Simulation summary

Compound, Symmetry, Functional, Remark, Result
Ta2TiV2N5, "P3m1, No. 156", PET-OMAD-S (machine-learned potential), -, conventional cell volume 95.54 Å³; number of atoms in the cell 10
Sr2Pt2AlGa3Si2, "C2, No. 5", DFT-PBEsol, -, conventional cell volume (20 atoms) 390.3 Å³; volume per atom 19.51 Å³
CsInSb4, "Fdd2, No. 43", r2SCAN+rVV10, -, conventional cell volume (48 atoms) 1726 Å³; volume per atom 35.95 Å³
TaNb2Mo3, "P4/mmm, No. 123", SevenNet-0 (machine-learned potential), -, conventional cell volume 101.9 Å³; number of formula units Z 1
K2Ba2ZrTiTa2O12, R-3m, DFT-r2SCAN, -, conventional cell volume (hexagonal axes) 795.6 Å³; number of atoms in the cell 60; volume per atom 13.26 Å³
Ca2SbPO6, "Fm-3m, No. 225", DFT-PBE, -, conventional cell volume (Z = 4) 489.3 Å³
B2NP, "I-42d, No. 122", DFT (LDA), -, conventional cell volume (Z = 4) 133.2 Å³; volume per atom 8.325 Å³
Ag2AlBS4, "Pc, No. 7", DFT-r2SCAN, -, conventional cell volume 299.8 Å³; number of formula units Z 2
CaMnF6, "P312, No. 149", OFR2, -, conventional cell volume (8 atoms) 106.2 Å³
HfCo2B2, "I4/mmm, No. 139", r2SCAN+rVV10, -, conventional cell volume (Z = 2) 99.38 Å³; volume per atom 9.938 Å³
KCuO, "P63/mmc, No. 194", SevenNet-0 (machine-learned potential), -, conventional cell volume 100.4 Å³; number of formula units Z 2
chalcopyrite AgGaTe2, -, SevenNet-l3i5 (machine-learned potential), -, conventional cell volume 507.9 Å³; number of atoms in the cell 16
Ca3Be2Si4, "P-62m, No. 189", DFT-r2SCAN, -, conventional cell volume (Z = 1) 174.6 Å³; volume per atom 19.40 Å³
NaInCl4, "I-4, No. 82", DFT (LDA), -, conventional cell volume 333.8 Å³; number of formula units Z 2
LiBF4, "I-42m, No. 121", HSEsol, -, conventional cell volume 131.6 Å³; number of atoms in the cell 12
calcite-type AlBO3, R-3c, r2SCAN+rVV10, -, conventional cell volume (hexagonal axes) 236.1 Å³; number of formula units Z 6
La2LuSn2, "Immm, No. 71", DFT-HSE06, -, conventional cell volume 317.4 Å³; number of formula units Z 2; volume per atom 31.74 Å³
α-Ti, -, DFT-r2SCAN, -, conventional cell volume (2 atoms) 34.60 Å³
BaLaPd2P2, "P-3m1, No. 164", SevenNet-l3i5 (machine-learned potential), -, conventional cell volume 138.3 Å³; number of formula units Z 1
Sr2HgGe, "I4/mmm, No. 139", r2SCANh, -, conventional cell volume (8 atoms) 237.5 Å³; volume per atom 29.69 Å³
Se, "P-3m1, No. 164", DFT-PBE, -, conventional cell volume (3 atoms) 78.72 Å³
InGaAl2P4, P3m1, DFT-PBEsol, -, conventional cell volume 172.3 Å³; number of formula units Z 1; volume per atom 21.53 Å³
Bi2PbSnO6, "R3, No. 146", DFT-r2SCAN, -, "conventional cell volume (hexagonal axes, Z = 3) 472.2 Å³"
TaNb2Mn3Co3Ga3, "Imm2, No. 44", DFT-HSE06, -, conventional cell volume (Z = 2) 305.9 Å³
TaWMoP3, "Pm, No. 6", SevenNet-l3i5 (machine-learned potential), -, conventional cell volume (6 atoms) 90.78 Å³; volume per atom 15.13 Å³
C4H8B8N2, C2/c, r2SCAN+rVV10, -, conventional cell volume (88 atoms) 878.2 Å³
CaCeReH6, F-43m, DFT-r2SCAN, -, conventional cell volume (Z = 4) 397.8 Å³
Ag3Cu3In2, "Pmm2, No. 25", PET-OMat-S (machine-learned potential), doubtful: it relaxed to a cell whose proportions differ from the given one's by over 8%, conventional cell volume (8 atoms) 143.9 Å³; volume per atom 17.98 Å³
TiNi2Ge2, "I4/mmm, No. 139", DFT-PBEsol, -, conventional cell volume 136.8 Å³; number of formula units Z 2
MnCoPdNi, Pmmm, DFT-PBEsol, -, conventional cell volume 47.87 Å³; number of atoms in the cell 4
Nb2Ga5Pd, "C222, No. 21", DFT-r2SCAN, -, conventional cell volume (16 atoms) 252.3 Å³
Sr2SnO4, "P42/ncm, No. 138", DFT-r2SCAN, -, conventional cell volume (28 atoms) 416.9 Å³